DFT results

revPBE+D3 gives O'3-NaNiO2 (C2/m, no. 12) (remark: in its own antiferromagnetic order) a total spin moment of 0.00 μB/formula unit.

r2SCANh predicts that LiAs5O12 (Cm) has a total spin moment of 0.00 μB/formula unit.

DFT (r2SCAN) predicts that AlGeAs (P3m1) has a total spin moment of 0.00 μB/formula unit.

DFT (r2SCAN) gives CrFe2Pt4 (I4/mmm) a total spin moment of 0.00 μB/formula unit.

r2SCAN+rVV10 predicts that Cu3SnO5 (P21/c, no. 14) has a total spin moment of 0.00 μB/formula unit.

DFT (PBE) gives CoAgCu (P21/m, no. 11) (remark: another spin order may be lower) a total spin moment of 1.66 μB/formula unit.

DFT (LDA) gives MnPt4Cd3 (Pmmm, no. 47) (remark: another spin order may be lower) a total spin moment of 4.53 μB/formula unit.

DFT (r2SCAN) predicts that MnNi (Amm2) has a total spin moment of 0.00 μB/formula unit.

PBE+U predicts that Sr2TiCrO6 (P4/mmm) (remark: other calculations of this phase find no net moment) has a total spin moment of 2.00 μB/formula unit.

DFT (r2SCAN) predicts that NdAlO3 (R-3c) (remark: 4f moments left out) has a total spin moment of 0.00 μB/formula unit.

DFT (PBEsol) gives LiFe3PdAl5 (R3m, no. 160) (remark: the magnetic order is undecided) a total spin moment of 2.11 μB/formula unit.

DFT (r2SCAN) predicts that LiIr3O6 (Pnnm, no. 58) has a total spin moment of 0.00 μB/formula unit.

DFT (r2SCAN) predicts that ScTi3Pd6 (P21/m, no. 11) has a total spin moment of 0.00 μB/formula unit.

DFT (PBEsol) predicts that Co3Pt2Ni2 (I4/mmm, no. 139) (remark: another spin order may be lower) has a total spin moment of 7.17 μB/formula unit.

r2SCAN+U predicts that Sc2CrO5 (Imm2) (remark: the magnetic order is undecided) has a total spin moment of 2.0 μB/formula unit.

DFT (r2SCAN) predicts that Pt2MnIn (I4/mmm, no. 139) has a total spin moment of 4.42 μB/formula unit.